Calculated properties

optB88-vdW gives ilmenite-type zinc metasilicate in No. 148 a calculated band gap of 3.80 eV.
r²SCAN predicts that yttrium cobalt gallium carbide (YCo₂GaC) in No. 63 has a bulk modulus of 140 GPa.
r²SCAN+rVV10 predicts that Ba₆RhAs₂I₃ in No. 12 has a field gradient Vzz (Rh) of -0.38 ×10²¹ V/m², a field gradient's asymmetry (Rh) of 0.00, a field gradient Vzz (As) of 3.66 ×10²¹ V/m², a field gradient's asymmetry (As) of 0.00, a quadrupole coupling size (As) of 27.5 MHz and a highest NQR line (As) of 13.8 MHz.
r²SCAN+U+rVV10 gives cesium silver iron bromide (CsAgFe₂Br₈) in No. 147 an energy above hull of 3 meV/atom and a density of 4.37 g/cm³.
r²SCAN gives the La-Rh-Sn compound La₃Rh₈Sn in No. 160 a calculated band gap of 0.00 eV.
PBEsol+DMFT predicts that ruthenium silicide (RuSi₂) in No. 140 has a largest lasting moment of a d shell in the paramagnet of 0.047 μB, a largest instantaneous moment of a d shell of 1.420 μB and a mass enhancement of the quasiparticles of 1.064.
r²SCAN gives potassium graphite (KC₈) a highest phonon energy of 190 meV.
r²SCAN predicts that hafnium iridium silicide (HfIr₆Si₄) in No. 187 has an elastic constant (C11) of 427 GPa, an elastic constant (C12) of 189 GPa, an elastic constant (C13) of 210 GPa, an elastic constant (C33) of 412 GPa and an elastic constant (C44) of 95.6 GPa.
r²SCAN gives ScRuSb in Pnma a field gradient Vzz (Sc) of -3.17 ×10²¹ V/m², a field gradient's asymmetry (Sc) of 0.39, a quadrupole coupling size (Sc) of 16.9 MHz, a highest NQR line (Sc) of 3.56 MHz, a field gradient Vzz (Ru) of -6.98 ×10²¹ V/m² and a field gradient's asymmetry (Ru) of 0.89.
r²SCAN gives BaAg2Sn2 in I4/mmm a states at Fermi level with spin-orbit coupling of 0.35 per eV per atom.
r²SCAN predicts that Sc₇BCl₁₂ in No. 146 has a largest atomic moment of 0.32 μB and a magnetisation of 0.00 T.
r²SCAN predicts that Co₃O₂F₄ in No. 136 has a formation energy of -1.84 eV per atom.